DFT results

Formula, Symmetry, System, Theory, Cleavage energy [J/m²]
rhombohedral SrSbSe3, R-3, "nanosheet, 1L", PBE+D3(BJ), 0.26
α-stannous oxide, -, "nanosheet, 2 monolayers", PBE+D3(BJ), 0.57
AsSbI6, R3, "sheet, 1 layer", PBE+D3(BJ), 0.22
hexagonal BN (boron nitride), P-6m2, "nanosheet, 1L", rVV10, 0.39
trigonal AsSbCl3I3, P3, "nanosheet, 2 monolayers", PBE+D3(BJ), 0.19
trigonal Ta3Br8, P-3m1, "nanosheet, 2 monolayers", PBE+D3(BJ), 0.35
rhombohedral Sb2SeTe2, R3m, "nanosheet, 1L", PET-OMat-S+D3(BJ) (machine-learned potential), 0.40
monoclinic indium monoselenide, C2/m, "nanosheet, 4 monolayers", PBE+D3(BJ), 0.53
10H-lead diiodide, P3m1, "nanosheet, 1L", PBE+D3(BJ), 0.20
WSSe, Imm2, "sheet, 1 layer", PET-OMAD-S+D3(BJ) (machine-learned potential), 0.90
3R-WS2, R3m, "sheet, 2 layers", PBE+D3(BJ), 0.57
tetragonal LiOH (lithium hydroxide), P4/nmm, "nanosheet, 3 monolayers", PBE+D3(BJ), 0.47
monoclinic Hf2TiSe6, C2/m, "nanosheet, 1L", PBE+D3(BJ), 0.46
brucite-type H2ZnO2, -, "nanosheet, 3 monolayers", PBE+D3(BJ), 0.60
trigonal Hf3ZrS4Se4, P3m1, "nanosheet, 1L", PBE+D3(BJ), 0.43
monoclinic AgF2 (silver difluoride), P21/c, "nanosheet, 1L", PBE+D3(BJ), 0.53